With DFT-PBEsol, we obtain for Ta5NbRh2 [P-4m2] a unit cell volume (8 atoms) of 133.4 Å³.
With DFT-r2SCAN, we obtain for GaMo3N5 [P31m] a unit-cell volume (54 atoms) of 584.3 Å³ and a volume per atom of 10.82 Å³.
With DFT-r2SCAN, we obtain for CdAg3 [Cmcm] a cell volume V of 288.1 Å³, a number of atoms in the cell of 16 and a volume per atom of 18.01 Å³.
With HSEsol, we obtain for C40 CrSi2 [P6222] a unit cell volume of 101.2 Å³ and a number of atoms in the cell of 9.
With DFT-PBE, we obtain for L12 TiPt3 a volume of the unit cell of 61.44 Å³, a number of atoms in the cell of 4 and a volume per atom of 15.36 Å³.
Calculations on BaBi7V8O32 [P1] with DFT-r2SCAN yield a unit cell volume of 1308 Å³ and a number of formula units Z of 2.
Calculations on rubidium germanium chloride (RbGeCl3) [R3m] with DFT-PBEsol yield a cell volume V (hexagonal axes) of 429.6 Å³ and a number of atoms in the cell of 15.
Calculations on RhIr2NbO8 [Imm2] with DFT (LDA) yield a volume of the unit cell of 254.3 Å³ and a number of formula units Z of 2.
Calculations on BaScBS4 [P21/m] with DFT-r2SCAN yield a unit cell volume of 295.3 Å³ and a number of atoms in the cell of 14.
With WC, we obtain for Ti [Fm-3m] a conventional cell volume (4 atoms) of 66.96 Å³ and a volume per atom of 16.74 Å³.
With PET-OMat-S (machine-learned potential), we obtain for BaNiSTe [Pmm2] a unit cell volume of 210.0 Å³ and a number of formula units Z of 2.
With LAK, we obtain for LiCdCl3 [Pm-3m] a unit cell volume of 141.7 Å³ and a number of formula units Z of 1.
With MACE-MPA-0 (machine-learned potential), we obtain for TaNb11 [Immm] (remark: doubtful: it relaxed to a cell whose proportions differ from the given one's by over 8%) a unit cell volume (Z = 2) of 438.5 Å³ and a volume per atom of 18.27 Å³.
Calculations on MnFe(BO3)(CO3) [P2/c] with r2SCAN+U yield a unit-cell volume of 191.8 Å³ and a number of atoms in the cell of 20.
With MACE-MPA-0 (machine-learned potential), we obtain for Au2B2S2TeSe [C2] a volume of the conventional unit cell of 313.5 Å³ and a number of formula units Z of 2.
Calculations on Nb2Mn [I4/mmm] with HSEsol+SOC yield a volume of the unit cell of 91.01 Å³, a number of atoms in the cell of 6 and a volume per atom of 15.17 Å³.
Calculations on W2AlRh [Pmm2] with r2SCAN+SOC yield a conventional cell volume of 59.98 Å³ and a number of atoms in the cell of 4.
With DFT (LDA), we obtain for Ba6SbAsCl2Br4 [I4/mmm] a unit cell volume of 1082 Å³ and a number of atoms in the cell of 28.
With SOGGA, we obtain for Mn3Ge [P63/mmc] a volume of the unit cell (8 atoms) of 91.32 Å³.
With HSE06+D3(BJ), we obtain for tantalum diselenide (TaSe2) [R-3m] a conventional cell volume (hexagonal axes) of 367.8 Å³ and a number of formula units Z of 6.
With DFT-r2SCAN, we obtain for BaIn6Si2 [P4/mmm] a cell volume (9 atoms) of 234.1 Å³.
With DFT-r2SCAN, we obtain for Cd3Be12PoTe14 [Imm2] a unit cell volume of 1498 Å³ and a number of atoms in the cell of 60.
Calculations on ZnInAsTe [R3m] with DFT-HSE06 yield a unit cell volume (hexagonal axes) of 345.4 Å³, a number of atoms in the cell of 12 and a volume per atom of 28.78 Å³.
With r2SCAN+rVV10, we obtain for CsLiBr2 [P4/nmm] a unit-cell volume of 258.3 Å³ and a number of atoms in the cell of 8.
With DFT (LDA), we obtain for B2NAs [P3m1] a volume of the conventional unit cell (Z = 1) of 37.96 Å³.
With vdW-DF2, we obtain for ScKTe2 [P-3m1] a unit cell volume of 141.3 Å³ and a number of atoms in the cell of 4.
With DFT (LDA), we obtain for Ca3HgF8 [Pm-3m] a conventional cell volume of 155.4 Å³ and a number of formula units Z of 1.
Calculations on MoGe [P213] with PET-MAD-S 1.6 (machine-learned potential) yield a cell volume V (Z = 4) of 123.1 Å³.
With DFT-r2SCAN, we obtain for InGa6Sb5As2 [R3m] a unit cell volume (hexagonal axes, 42 atoms) of 1173 Å³ and a volume per atom of 27.93 Å³.
Calculations on Ni2GaGe3 [P-4m2] with DFT-r2SCAN yield a volume of the conventional unit cell of 90.18 Å³ and a number of atoms in the cell of 6.
With DFT-r2SCAN, we obtain for Pd3Ni3GeSi2 [P-6] a unit cell volume (Z = 1) of 115.4 Å³.
With DFT-r2SCAN, we obtain for KMo2S4 [P-1] a cell volume V (Z = 2) of 298.9 Å³.